{"compound": "Y2Pd3Pt3", "space_group": "Pmmm", "method": "r²SCAN", "convex hull distance ΔE_hull [meV atom⁻¹]": 0.0, "atomization energy per atom [eV/atom]": 5.68, "Fermi-level density of states [per eV per atom]": 0.53, "unrenormalised electronic heat capacity coefficient [mJ/(mol K²)]": 9.92, "mass density [g/cc]": 13.07, "heat of formation with spin-orbit effects included [eV/atom]": -0.952}
{"compound": "Ta2CrFe3", "space_group": "R-3m", "method": "PBEsol+DMFT", "Sommerfeld constant [mJ/(mol K²)]": 25.512}
{"compound": "Ti3FeIr2GaAl2", "space_group": "Amm2", "method": "r²SCAN", "convex hull distance ΔE_hull [meV atom⁻¹]": 75, "atomization energy per atom [eV/atom]": 5.50, "Fermi-level density of states [per eV per atom]": 0.30, "unrenormalised electronic heat capacity coefficient [mJ/(mol K²)]": 6.48, "mass density [g/cc]": 8.85, "heat of formation with spin-orbit effects included [eV/atom]": -0.720}
{"compound": "Ca2Au3Ga4Bi", "space_group": "P-4m2", "method": "r²SCAN", "convex hull distance ΔE_hull [meV atom⁻¹]": 82, "atomization energy per atom [eV/atom]": 3.30, "Fermi-level density of states [per eV per atom]": 0.31, "unrenormalised electronic heat capacity coefficient [mJ/(mol K²)]": 7.3, "mass density [g/cc]": 8.84, "heat of formation with spin-orbit effects included [eV/atom]": -0.497}
{"compound": "CaCu5Ga7", "space_group": "Imm2", "method": "r²SCAN", "convex hull distance ΔE_hull [meV atom⁻¹]": 19, "atomization energy per atom [eV/atom]": 3.41, "Fermi-level density of states [per eV per atom]": 0.27, "unrenormalised electronic heat capacity coefficient [mJ/(mol K²)]": 8.2, "mass density [g/cc]": 7.29}
{"compound": "MgMn2(PO4)2", "space_group": "P-1", "method": "r2SCAN+U, quasi-harmonic to first order, at constant pressure, with the electrons' part, if any", "r2SCAN+U isobaric heat capacity at 300 K [J/(mol K)]": 220}
{"compound": "amorphous La49Hf26Ba25 oxynitride with 13% N", "method": "r2SCAN+rVV10", "remark": "a learned potential made the glass", "phonon entropy at 300 K [k_B per atom]": 3.26, "phonon zero-point energy [meV atom⁻¹]": 50.3}
{"compound": "PaRuGa2", "space_group": "P21/m", "method": "r²SCAN", "convex hull distance ΔE_hull [meV atom⁻¹]": 4, "atomization energy per atom [eV/atom]": 5.16, "Fermi-level density of states [per eV per atom]": 0.67, "unrenormalised electronic heat capacity coefficient [mJ/(mol K²)]": 6.32, "mass density [g/cc]": 10.81, "heat of formation with spin-orbit effects included [eV/atom]": -0.576}
{"compound": "CsRb2MoCl8", "space_group": "P2/m", "method": "r2SCAN+U+rVV10", "convex hull distance ΔE_hull [meV atom⁻¹]": 56, "Fermi-level density of states [per eV per atom]": 0.05, "unrenormalised electronic heat capacity coefficient [mJ/(mol K²)]": 1.4, "mass density [g/cc]": 3.27}
{"compound": "Hf", "space_group": "P6/mmm", "method": "r²SCAN", "convex hull distance ΔE_hull [meV atom⁻¹]": 34, "atomization energy per atom [eV/atom]": 6.33, "Fermi-level density of states [per eV per atom]": 0.67, "unrenormalised electronic heat capacity coefficient [mJ/(mol K²)]": 1.58, "mass density [g/cc]": 13.44, "heat of formation with spin-orbit effects included [eV/atom]": 0.036, "lab value": "Hf (P63/mmc): cohesive energy 611 kJ/mol; Hf (hcp, P63/mmc): density 13.31 g/cm³; Hf (α, A3, P63/mmc): Sommerfeld coefficient 2.21 mJ/(mol K²)"}
{"compound": "Ru2ZnGe", "space_group": "P4/mmm", "method": "r²SCAN", "convex hull distance ΔE_hull [meV atom⁻¹]": 75, "atomization energy per atom [eV/atom]": 4.61, "Fermi-level density of states [per eV per atom]": 0.69, "unrenormalised electronic heat capacity coefficient [mJ/(mol K²)]": 6.52, "mass density [g/cc]": 10.55}
{"compound": "YScO2Te", "space_group": "P21/m", "method": "r²SCAN", "vibrational entropy at 50 K [J/(mol K)]": 12.0, "vibrational entropy at 100 K [J/(mol K)]": 38.5, "vibrational entropy at 200 K [J/(mol K)]": 88.0, "vibrational entropy at 298 K [J/(mol K)]": 126.5, "vibrational entropy at 600 K [J/(mol K)]": 205.5, "vibrational entropy at 1000 K [J/(mol K)]": 267.5}
{"compound": "Hf2InAl", "space_group": "P4/mmm", "method": "r²SCAN", "convex hull distance ΔE_hull [meV atom⁻¹]": 67, "atomization energy per atom [eV/atom]": 4.98, "Fermi-level density of states [per eV per atom]": 0.60, "unrenormalised electronic heat capacity coefficient [mJ/(mol K²)]": 5.68, "mass density [g/cc]": 10.35, "heat of formation with spin-orbit effects included [eV/atom]": -0.300}
{"compound": "TaFeSi", "space_group": "P21/m", "method": "r²SCAN", "convex hull distance ΔE_hull [meV atom⁻¹]": 13, "atomization energy per atom [eV/atom]": 6.28, "Fermi-level density of states [per eV per atom]": 0.51, "unrenormalised electronic heat capacity coefficient [mJ/(mol K²)]": 3.60, "mass density [g/cc]": 10.78, "heat of formation with spin-orbit effects included [eV/atom]": -0.515}
{"compound": "Cr2NiB2", "space_group": "Immm", "method": "r²SCAN", "vibrational entropy at 50 K [J/(mol K)]": 1.5, "vibrational entropy at 100 K [J/(mol K)]": 13.5, "vibrational entropy at 200 K [J/(mol K)]": 50.0, "vibrational entropy at 298 K [J/(mol K)]": 83.0, "vibrational entropy at 600 K [J/(mol K)]": 157.0, "vibrational entropy at 1000 K [J/(mol K)]": 217.5}
{"compound": "Sc4RuCo", "space_group": "P4/mmm", "method": "PBEsol+DMFT", "Sommerfeld constant [mJ/(mol K²)]": 17.076}